SrNF (space group C2/m)
functional: HSE06 hybrid DFT
theoretical E_gap: 2.0 eV